Calculated properties

r2SCAN gives CaCuAgIn (F-43m) an ε$_2$^inter(0.5 eV) of 41, an ε$_2$^inter(0.75 eV) of 26, an ε$_2$^inter(1 eV) of 23, an ε$_2$^inter(1.25 eV) of 23, an ε$_2$^inter(1.5 eV) of 23 and an ε$_2$^inter(2 eV) of 11.

r2SCAN predicts that Pt2SnSb (Pmma) has an ε$_2$^inter(3 eV) of 9.2 and an ε$_2$^inter(5 eV) of 8.9.

r2SCAN gives Cu4Au (Immm) an ε$_2$^inter(3 eV) of 6.6 and an ε$_2$^inter(5 eV) of 6.0.

r2SCAN predicts that V$_2$Mo$_2$Al$_3$ (R-3m) has an ε$_2$^inter(3 eV) of 20 and an ε$_2$^inter(5 eV) of 11.

r2SCAN predicts that MgPt$_2$In$_3$ (Pmc2$_1$) has an ε$_2$^inter(3 eV) of 13 and an ε$_2$^inter(5 eV) of 5.5.

r2SCAN gives YPt4Cu (F-43m) an ε$_2$^inter(3 eV) of 12 and an ε$_2$^inter(5 eV) of 9.4.

r2SCAN predicts that ScHfRh (P4/nmm) has an ε$_2$^inter(0.5 eV) of 64, an ε$_2$^inter(0.75 eV) of 39, an ε$_2$^inter(1 eV) of 30, an ε$_2$^inter(1.25 eV) of 24, an ε$_2$^inter(1.5 eV) of 21 and an ε$_2$^inter(2 eV) of 19.

r2SCAN predicts that Ag$_4$InSb (F-43m) has an ε$_2$^inter(3 eV) of 11 and an ε$_2$^inter(5 eV) of 4.2.

r2SCAN predicts that YRu2Ga2C (P4/mmm) has an ε$_2$^inter(3 eV) of 11 and an ε$_2$^inter(5 eV) of 10.

r2SCAN predicts that Ti$_4$InSn (C2/m) has an ε$_2$^inter(0.5 eV) of 31, an ε$_2$^inter(0.75 eV) of 28, an ε$_2$^inter(1 eV) of 30, an ε$_2$^inter(1.25 eV) of 30, an ε$_2$^inter(1.5 eV) of 25 and an ε$_2$^inter(2 eV) of 22.

r2SCAN predicts that Ti$_3$RhGe$_2$ (Immm) has an ε$_2$^inter(0.5 eV) of 53, an ε$_2$^inter(0.75 eV) of 40, an ε$_2$^inter(1 eV) of 32, an ε$_2$^inter(1.25 eV) of 28, an ε$_2$^inter(1.5 eV) of 26 and an ε$_2$^inter(2 eV) of 21.

r2SCAN predicts that La$_3$NiCu$_3$ (Imm2) has an ε$_2$^inter(0.5 eV) of 83, an ε$_2$^inter(0.75 eV) of 62, an ε$_2$^inter(1 eV) of 42, an ε$_2$^inter(1.25 eV) of 30, an ε$_2$^inter(1.5 eV) of 24 and an ε$_2$^inter(2 eV) of 16.

r2SCAN predicts that half-Heusler MgCuSb has an ε$_2$^inter(3 eV) of 31 and an ε$_2$^inter(5 eV) of 7.4.

r2SCAN gives ScAg$_4$ (I4/mmm) an ε$_2$^inter(0.5 eV) of 28, an ε$_2$^inter(0.75 eV) of 48, an ε$_2$^inter(1 eV) of 36, an ε$_2$^inter(1.25 eV) of 24, an ε$_2$^inter(1.5 eV) of 22 and an ε$_2$^inter(2 eV) of 14.

r2SCAN gives Mg$_3$Cu$_2$Al (Fd-3m) an ε$_2$^inter(3 eV) of 9.3 and an ε$_2$^inter(5 eV) of 3.0.

r2SCAN predicts that YPdGa2Al (I-4m2) has an ε$_2$^inter(3 eV) of 12 and an ε$_2$^inter(5 eV) of 8.3.

r2SCAN predicts that HfAuZn$_2$ (Cmcm) has an ε$_2$^inter(3 eV) of 15 and an ε$_2$^inter(5 eV) of 8.8.

r2SCAN predicts that Y$_4$GeAs$_2$Se (P2/m) has an ε$_2$^inter(3 eV) of 8.9 and an ε$_2$^inter(5 eV) of 9.2.

r2SCAN predicts that FePdAu (I4mm) has an ε$_2$^inter(3 eV) of 12 and an ε$_2$^inter(5 eV) of 5.5.

r2SCAN predicts that Ba3Mg7Pt4 (C2/m) has an ε$_2$^inter(0.5 eV) of 82, an ε$_2$^inter(0.75 eV) of 49, an ε$_2$^inter(1 eV) of 35, an ε$_2$^inter(1.25 eV) of 27, an ε$_2$^inter(1.5 eV) of 21 and an ε$_2$^inter(2 eV) of 14.

r2SCAN gives Pd$_2$AuAl$_2$ (P4/mbm) an ε$_2$^inter(0.5 eV) of 38, an ε$_2$^inter(0.75 eV) of 27, an ε$_2$^inter(1 eV) of 19, an ε$_2$^inter(1.25 eV) of 12, an ε$_2$^inter(1.5 eV) of 9.5 and an ε$_2$^inter(2 eV) of 15.

r2SCAN predicts that Zr$_5$Zn$_3$ (P4/mmm) has an ε$_2$^inter(0.5 eV) of 43, an ε$_2$^inter(0.75 eV) of 41, an ε$_2$^inter(1 eV) of 31, an ε$_2$^inter(1.25 eV) of 27, an ε$_2$^inter(1.5 eV) of 25 and an ε$_2$^inter(2 eV) of 26.

r2SCAN predicts that Th$_2$Al (I4/mcm) has an ε$_2$^inter(3 eV) of 10 and an ε$_2$^inter(5 eV) of 5.5.

r2SCAN gives CuAuAl (I4mm) an ε$_2$^inter(0.5 eV) of 10, an ε$_2$^inter(0.75 eV) of 16, an ε$_2$^inter(1 eV) of 15, an ε$_2$^inter(1.25 eV) of 19, an ε$_2$^inter(1.5 eV) of 18 and an ε$_2$^inter(2 eV) of 16.

r2SCAN predicts that HfZn2Si (P4/mmm) has an ε$_2$^inter(0.5 eV) of 27, an ε$_2$^inter(0.75 eV) of 19, an ε$_2$^inter(1 eV) of 15, an ε$_2$^inter(1.25 eV) of 13, an ε$_2$^inter(1.5 eV) of 12 and an ε$_2$^inter(2 eV) of 20.

r2SCAN predicts that SrRhCuZn (R3m) has an ε$_2$^inter(0.5 eV) of 51, an ε$_2$^inter(0.75 eV) of 22, an ε$_2$^inter(1 eV) of 17, an ε$_2$^inter(1.25 eV) of 15, an ε$_2$^inter(1.5 eV) of 13 and an ε$_2$^inter(2 eV) of 14.

r2SCAN predicts that Ba$_3$Al$_2$ (Cmmm) has an ε$_2$^inter(0.5 eV) of 35, an ε$_2$^inter(0.75 eV) of 27, an ε$_2$^inter(1 eV) of 24, an ε$_2$^inter(1.25 eV) of 18, an ε$_2$^inter(1.5 eV) of 15 and an ε$_2$^inter(2 eV) of 10.

r2SCAN+rVV10 gives Ag3ZrBr2Cl6 (C2/m) an ε$_2$^inter(3 eV) of 1.4 and an ε$_2$^inter(5 eV) of 2.6.

r2SCAN gives Ti$_2$Fe$_2$Co$_2$InGa (P-4m2) an ε$_2$^inter(0.5 eV) of 93, an ε$_2$^inter(0.75 eV) of 52, an ε$_2$^inter(1 eV) of 35, an ε$_2$^inter(1.25 eV) of 26, an ε$_2$^inter(1.5 eV) of 18 and an ε$_2$^inter(2 eV) of 17.

r2SCAN gives Ti$_5$Re$_4$Rh (P4/mmm) an ε$_2$^inter(0.5 eV) of 105, an ε$_2$^inter(0.75 eV) of 44, an ε$_2$^inter(1 eV) of 52, an ε$_2$^inter(1.25 eV) of 27, an ε$_2$^inter(1.5 eV) of 22 and an ε$_2$^inter(2 eV) of 22.

r2SCAN predicts that PtAgSb (F-43m) has an ε$_2$^inter(0.5 eV) of 16, an ε$_2$^inter(0.75 eV) of 48, an ε$_2$^inter(1 eV) of 29, an ε$_2$^inter(1.25 eV) of 12, an ε$_2$^inter(1.5 eV) of 6.6 and an ε$_2$^inter(2 eV) of 3.2.

r2SCAN predicts that MoNiP$_8$ (P-31c) has an ε$_2$^inter(3 eV) of 19 and an ε$_2$^inter(5 eV) of 17.